Computed values

rhombohedral BaTiO3 (R3m), interstitial Ti / r²SCAN with HSE06 band edges (remark: further charges may be stable) / zero-phonon transition energy for hole capture by the q = +3 defect 2.26 eV / d_FC (hole capture, initial charge state +3) 0.61 eV / vertical emission energy for radiative hole capture by the +3 state 1.65 eV / emission bandwidth at 300 K for hole capture by a center of charge +3 0.53 eV
Ba4Sn3O10 (I4/mmm), N on O's site, site 4c at 0 0.5 0 / r²SCAN with HSE06 band edges / zero-phonon transition energy for hole capture by the q = -1 defect 2.31 eV / d_FC (hole capture, initial charge state -1) 0.86 eV / average phonon energy ⟨ħω⟩ for hole trapping at a defect of charge -1 47 meV / lower limit on the Huang–Rhys factor for hole capture by a center of charge -1 18.3 / classical energy barrier for hole capture by multiphonon emission at charge -1 0.60 eV / vertical emission energy for radiative hole capture by the -1 state 1.44 eV
AgCdInS3 (Cm), Mn on In's site / r²SCAN+rVV10 with HSE06 band edges / no-phonon line energy for electron trapping by the defect in charge state 0 0.86 eV
KNdS2 (R-3m), Zr on Nd's site / r²SCAN+rVV10 with HSE06 band edges (remark: further charges may be stable) / zero-phonon transition energy for hole capture by the q = 0 defect 2.53 eV / d_FC (hole capture, initial charge state 0) 0.39 eV / average phonon energy ⟨ħω⟩ for hole trapping at a defect of charge 0 31 meV / lower limit on the Huang–Rhys factor for hole capture by a center of charge 0 12.4 / classical energy barrier for hole capture by multiphonon emission at charge 0 2.97 eV / vertical emission energy for radiative hole capture by the 0 state 2.14 eV
moganite (SiO₂), Oᵢ defect / r²SCAN with HSE06 band edges / no-phonon line energy for electron trapping by the defect in charge state 0 3.98 eV
AlN, Tiᵢ defect / r²SCAN with HSE06 band edges / no-phonon line energy for electron trapping by the defect in charge state +3 3.26 eV / relaxation energy for electron capture in charge state +3 0.75 eV / PL peak position for radiative electron capture by the +3 charge state 2.50 eV / FWHM at 300 K of the luminescence from electron capture by a centre of charge +3 0.63 eV
ScIn(BO3)2 (R-3), Sn on In's site / r²SCAN with HSE06 band edges / zero-phonon transition energy for hole capture by the q = -1 defect 3.98 eV / average phonon energy ⟨ħω⟩ for hole trapping at a defect of charge -1 66 meV / vertical emission energy for radiative hole capture by the -1 state 2.64 eV
Cu₂WO₄ (P1̄), Cl_O defect, 2i Wyckoff site with reduced coordinates (0.49, 0.45, 0.66) / r²SCAN with HSE06 band edges / zero-phonon transition energy for hole capture by the q = 0 defect 1.26 eV / d_FC (hole capture, initial charge state 0) 0.35 eV / average phonon energy ⟨ħω⟩ for hole trapping at a defect of charge 0 54 meV / vertical emission energy for radiative hole capture by the 0 state 0.91 eV
anhydrite (CaSO4) (Cmcm), interstitial H / r²SCAN with HSE06 band edges / no-phonon line energy for electron trapping by the defect in charge state 0 4.29 eV / relaxation energy for electron capture in charge state 0 2.23 eV / average vibrational quantum for electron capture by a centre of charge 0 86 meV / lower bound to the Huang-Rhys S factor for electron capture at a centre in charge state 0 26.0 / classical energy barrier to non-radiative electron capture by the defect in charge state 0 0.48 eV / PL peak position for radiative electron capture by the 0 charge state 2.06 eV
Lu₃B₅O₁₂ (Pmna), Zr_Lu defect, Wyckoff position 4e at (0.13, 0, 0) / r²SCAN with HSE06 band edges / zero-phonon transition energy for hole capture by the q = 0 defect 4.90 eV / d_FC (hole capture, initial charge state 0) 0.91 eV / average phonon energy ⟨ħω⟩ for hole trapping at a defect of charge 0 97 meV / lower limit on the Huang–Rhys factor for hole capture by a center of charge 0 9.3 / classical energy barrier for hole capture by multiphonon emission at charge 0 4.41 eV / vertical emission energy for radiative hole capture by the 0 state 3.99 eV
SrMgP₃O₂N₅ (P2₁/c), V_Mg defect / r²SCAN with HSE06 band edges (remark: further charges may be stable) / no-phonon line energy for electron trapping by the defect in charge state -1 4.06 eV / relaxation energy for electron capture in charge state -1 0.88 eV / average vibrational quantum for electron capture by a centre of charge -1 98 meV / lower bound to the Huang-Rhys S factor for electron capture at a centre in charge state -1 8.9 / classical energy barrier to non-radiative electron capture by the defect in charge state -1 2.90 eV / PL peak position for radiative electron capture by the -1 charge state 3.19 eV
Mg₂ZnTe₃ (Cc), V_Te defect, Wyck. 4a, frac. coords. 0.38 0.08 0.14 / r²SCAN+rVV10 with HSE06 band edges / zero-phonon transition energy for hole capture by the q = +1 defect 1.56 eV / d_FC (hole capture, initial charge state +1) 1.20 eV / average phonon energy ⟨ħω⟩ for hole trapping at a defect of charge +1 18 meV / lower limit on the Huang–Rhys factor for hole capture by a center of charge +1 67.0 / classical energy barrier for hole capture by multiphonon emission at charge +1 0.03 eV
ordered Mg₀.₅Cd₀.₅O (R3m), N_O defect, Wyck. 3a, frac. coords. 0 0 0.89 / r²SCAN with HSE06 band edges / zero-phonon transition energy for hole capture by the q = -1 defect 1.98 eV / d_FC (hole capture, initial charge state -1) 0.47 eV / average phonon energy ⟨ħω⟩ for hole trapping at a defect of charge -1 48 meV / lower limit on the Huang–Rhys factor for hole capture by a center of charge -1 9.8 / classical energy barrier for hole capture by multiphonon emission at charge -1 1.23 eV / vertical emission energy for radiative hole capture by the -1 state 1.51 eV
2H-MoS₂, Coᵢ defect / HSE06 hybrid DFT (remark: further charges may be stable) / zero-phonon transition energy for hole capture by the q = 0 defect 1.19 eV / average phonon energy ⟨ħω⟩ for hole trapping at a defect of charge 0 42 meV
α-Y₂TiO₅, Zr_Y defect, Wyckoff position 4c at (0.14, 0.25, 0.56) / r²SCAN with HSE06 band edges (remark: further charges may be stable) / zero-phonon transition energy for hole capture by the q = 0 defect 4.24 eV / d_FC (hole capture, initial charge state 0) 0.94 eV / average phonon energy ⟨ħω⟩ for hole trapping at a defect of charge 0 78 meV / lower limit on the Huang–Rhys factor for hole capture by a center of charge 0 12.1 / classical energy barrier for hole capture by multiphonon emission at charge 0 2.90 eV / vertical emission energy for radiative hole capture by the 0 state 3.30 eV
BaS₂ (C2/c), Hᵢ defect / r²SCAN+rVV10 with HSE06 band edges / zero-phonon transition energy for hole capture by the q = 0 defect 1.40 eV / d_FC (hole capture, initial charge state 0) 1.06 eV